First-principles data

According to HSE, niobium on the titanium site in barium titanium oxide (Amm2) (remark: further charges may be stable; By its imaginary polar vibration the perfect crystal would distort at 0 K, and these numbers are for the undistorted form) has a zero phonon line (hole capture at charge 0) of 3.41 eV, a relaxation energy (hole capture at charge 0) of 0.84 eV, a mean phonon energy (hole capture at charge 0) of 80 meV, a lower bound on the Huang Rhys factor (hole capture at charge 0) of 10.5, a classical barrier to nonradiative capture (hole capture at charge 0) of 1.95 eV and an emission peak if radiative (hole capture at charge 0) of 2.56 eV.
According to r2SCAN with HSE06 band edges, titanium on the aluminum site in RbAlSiO4 (Pna2_1) has a zero phonon line (hole capture at charge 0) of 4.52 eV, a relaxation energy (hole capture at charge 0) of 1.61 eV, a mean phonon energy (hole capture at charge 0) of 81 meV, a classical barrier to nonradiative capture (hole capture at charge 0) of 1.31 eV, an emission peak if radiative (hole capture at charge 0) of 2.91 eV and an emission width at 300 K (hole capture at charge 0) of 0.89 eV.
At the r2SCAN+rVV10 with HSE06 band edges level, Te on Cd's site in Cd3BeTe4 (I-42m) (site 2a at 0 0 0) shows a zero phonon line (hole capture at charge -1) of 1.35 eV, a relaxation energy (hole capture at charge -1) of 0.74 eV, a mean phonon energy (hole capture at charge -1) of 12 meV, a lower bound on the Huang Rhys factor (hole capture at charge -1) of 62.4, a classical barrier to nonradiative capture (hole capture at charge -1) of 0.13 eV and an emission peak if radiative (hole capture at charge -1) of 0.62 eV.
According to r2SCAN with HSE06 band edges, a zirconium interstitial in Zr(PO4)F (C2/c) (remark: further charges may be stable) has a zero phonon line (hole capture at charge +3) of 3.10 eV, a relaxation energy (hole capture at charge +3) of 1.39 eV, a mean phonon energy (hole capture at charge +3) of 72 meV, a lower bound on the Huang Rhys factor (hole capture at charge +3) of 19.1, a classical barrier to nonradiative capture (hole capture at charge +3) of 0.53 eV and an emission peak if radiative (hole capture at charge +3) of 1.71 eV.
According to r2SCAN with HSE06 band edges, Zn on Ba's site in BaZnP2O7 (P-1) has a zero phonon line (hole capture at charge -1) of 4.70 eV, a relaxation energy (hole capture at charge -1) of 1.58 eV, a mean phonon energy (hole capture at charge -1) of 54 meV, a lower bound on the Huang Rhys factor (hole capture at charge -1) of 29.2, a classical barrier to nonradiative capture (hole capture at charge -1) of 1.54 eV and an emission peak if radiative (hole capture at charge -1) of 3.12 eV.
According to r2SCAN with HSE06 band edges, Si on B's site in Sr2BN2F (Pnma) has a zero phonon line (hole capture at charge -1) of 1.93 eV, a relaxation energy (hole capture at charge -1) of 0.99 eV, a mean phonon energy (hole capture at charge -1) of 45 meV, a classical barrier to nonradiative capture (hole capture at charge -1) of 0.22 eV, an emission peak if radiative (hole capture at charge -1) of 0.94 eV and an emission width at 300 K (hole capture at charge -1) of 0.59 eV.
At the r2SCAN with HSE06 band edges level, the sulfur vacancy in spinel magnesium scandium sulfide (remark: further charges may be stable) shows a zero phonon line (hole capture at charge 0) of 2.26 eV, a relaxation energy (hole capture at charge 0) of 0.78 eV, a mean phonon energy (hole capture at charge 0) of 28 meV, a lower bound on the Huang Rhys factor (hole capture at charge 0) of 27.6, a classical barrier to nonradiative capture (hole capture at charge 0) of 0.71 eV and an emission peak if radiative (hole capture at charge 0) of 1.49 eV.
At the r2SCAN with HSE06 band edges level, zinc on the gallium site in beta-gallia (lattice site 4i, frac. coords [0.09, 0, 0.29]) (remark: further charges may be stable) shows a zero phonon line (electron capture at charge 0) of 2.70 eV, a relaxation energy (electron capture at charge 0) of 1.07 eV, a mean phonon energy (electron capture at charge 0) of 54 meV, a lower bound on the Huang Rhys factor (electron capture at charge 0) of 19.9, a classical barrier to nonradiative capture (electron capture at charge 0) of 0.62 eV and an emission peak if radiative (electron capture at charge 0) of 1.63 eV.